First-principles data

* Ga2CrSb2 (space group Ibam, No. 72): PET-OMat-S (machine-learned potential) volume of the unit cell 423.2 Å³, number of formula units Z 4
* AuLiZr2 (space group P4/mmm, No. 123): r²SCAN volume of the unit cell (Z = 1) 75.61 Å³
* Nb4HgAlC2 (space group P-6m2): GGA-PBEsol volume of the unit cell 119.2 Å³, number of atoms in the cell 8
* Sc6O3N2 (space group C2/m): GGA-PBEsol volume of the unit cell (Z = 2) 264.1 Å³
* Cd2Ni3Co3C2 (space group P4mm, No. 99): LDA volume of the unit cell (10 atoms) 106.3 Å³
* NiMg2 (space group I4/mcm, No. 140): MACE-MPA-0 (machine-learned potential) volume of the unit cell 208.2 Å³, number of atoms in the cell 12
* FeCa2N2 (space group C2/m, No. 12): r²SCAN volume of the unit cell 312.0 Å³, number of formula units Z 4
* HgLi3 (space group Fm-3m, No. 225): r²SCAN volume of the unit cell 275.2 Å³, number of atoms in the cell 16
* LiSrAs (space group P4/nmm): GGA-PBEsol volume of the unit cell 136.7 Å³, number of atoms in the cell 6, volume per atom 22.78 Å³
* ScCuSi (space group P63/mmc): PET-MAD-S 1.6 (machine-learned potential) volume of the unit cell 94.79 Å³, number of atoms in the cell 6, volume per atom 15.80 Å³
* B8AsP3Sb4 (space group C2, No. 5): PET-OMAD-S (machine-learned potential) volume of the unit cell (Z = 2) 466.5 Å³
* AuZrMg (space group P4/nmm, No. 129): r²SCAN volume of the unit cell 120.9 Å³, number of formula units Z 2